the monoclinic C₁₄H₁₄MnN₂O₅S₂(001) surface (No. 15) (H (out of CHS) termination above half a plane of H, CS (out of CHS), H, C, 2 C, O, CH, C, HO, C, N, H, H, MnO, H, H, N, C, HO, C, CH, O, 2 C, C, H and CHS) was studied in r²SCAN+rVV10, where its E_cleav equals 21.0 meV/Å^2 and its azimuthally averaged tensile surface stress equals 0.1 N/m. Within r²SCAN+rVV10, the orthorhombic ScAlTe₃(010) surface (No. 40) (Te termination above Te and Al) is found to have an E_cleav of 10.3 meV/Å^2 and an azimuthally averaged tensile surface stress of 0.0 N/m.